DFT results

[MACE-MPA-0 (machine-learned potential)] ScAlN2 (P3m1): unit-cell volume = 49.73 Å³, number of atoms in the cell = 4
[DFT-r2SCAN] tetragonal FePd4Ni4 (I4/mmm): cell volume (18 atoms) = 231.4 Å³
[N12] monoclinic Cu2CdSnSeTe3 (Cm): cell volume V (Z = 2) = 454.6 Å³
[PBE+U] cuprite Cu2O: unit-cell volume (Z = 2) = 81.64 Å³, volume per atom = 13.61 Å³
[DFT-r2SCAN] Co3Ni8 (C2/m): conventional cell volume = 232.5 Å³, number of atoms in the cell = 22, volume per atom = 10.57 Å³
[DFT-PBEsol] orthorhombic In3GaN2As2 (Cmm2): unit-cell volume = 317.0 Å³, number of formula units Z = 2
[HSEsol] Cu11Hg6CdSn5BTe24 (P1): volume of the unit cell = 1388 Å³, number of atoms in the cell = 48
[DFT-r2SCAN] tetragonal ZnInSn (P4/nmm): unit-cell volume = 144.8 Å³, number of atoms in the cell = 6
[DFT-r2SCAN] rhombohedral Cs2NaGaF6 (R-3m): unit cell volume (hexagonal axes) = 1013 Å³, number of formula units Z = 6
[DFT-r2SCAN] tetragonal Nd(HCO2)(SO4)·H2O (P41): volume of the unit cell (52 atoms) = 569.9 Å³
[DFT-r2SCAN] triclinic K8Pb2O7(O2) (P1): volume of the conventional unit cell = 387.8 Å³, number of formula units Z = 1
[r2SCAN+rVV10] monoclinic Ag3As2 (P2/m): unit cell volume (Z = 16) = 1523 Å³, volume per atom = 19.04 Å³
[PET-OMat-S (machine-learned potential)] trigonal Al2Cu (P-3m1): cell volume V (3 atoms) = 43.94 Å³
[DFT (LDA)] Fe2Pt2PdNi (Cm): unit cell volume (Z = 2) = 153.6 Å³
[DFT-r2SCAN] monoclinic Er2SiO5 (P21/c): unit-cell volume (Z = 4) = 388.5 Å³
[DFT-PBEsol] orthorhombic Hf3RuRh4 (Pbam): unit cell volume (Z = 2) = 253.0 Å³
[DFT-PBE] tetragonal HfSnO4 (P-4m2): unit cell volume = 70.21 Å³, number of atoms in the cell = 6
[DFT-r2SCAN] triclinic K2Nb4O11 (P1): volume of the conventional unit cell (17 atoms) = 214.7 Å³
[DFT-PBE] tetragonal KNb4O5F (P4/mmm): cell volume V (11 atoms) = 148.3 Å³, volume per atom = 13.48 Å³
[PET-OMAD-S (machine-learned potential)] monoclinic La2SnSe4 (C2/m): unit cell volume (14 atoms) = 436.8 Å³
[r2SCAN+U] rhombohedral Li2AlCrO4 (R-3m): conventional cell volume (hexagonal axes, 24 atoms) = 200.4 Å³, volume per atom = 8.350 Å³
[r2SCAN+rVV10] rhombohedral SnSb2Te4 (R-3m): unit-cell volume (hexagonal axes, 21 atoms) = 684.7 Å³, volume per atom = 32.61 Å³
[DFT-HSE06] orthorhombic NaInTi2O6 (Pmc21): unit cell volume (20 atoms) = 212.8 Å³
[PET-OMat-S (machine-learned potential)] trigonal Pb2LaS3 (P-3m1): volume of the unit cell (6 atoms) = 165.5 Å³
[DFT-r2SCAN] hexagonal Ca3PdPt2Cd3 (P-62m): unit cell volume (9 atoms) = 198.1 Å³
[r2SCAN+D4] B1 InP: unit cell volume = 164.3 Å³, number of atoms in the cell = 8
[revPBE+D3] Ag2Nb(S2)(P2S6) (Pnma): unit cell volume (104 atoms) = 2057 Å³
[BEEF-vdW] tetragonal ZrIr2Pd (P4/mmm): unit cell volume = 64.28 Å³, number of formula units Z = 1
[DFT-r2SCAN] hexagonal Th4CuAl7 (P-6m2): volume of the unit cell (12 atoms) = 277.3 Å³, volume per atom = 23.11 Å³
[DFT-PBE] KTlI2 (P4/mmm): unit cell volume (Z = 1) = 160.6 Å³, volume per atom = 40.14 Å³
[DFT-r2SCAN] monoclinic Li2Sr2ZrS5 (C2/m): unit cell volume = 432.6 Å³, number of atoms in the cell = 20, volume per atom = 21.63 Å³
[DFT-HSE06] orthorhombic Rh5Mg (Cmmm): conventional cell volume (12 atoms) = 166.5 Å³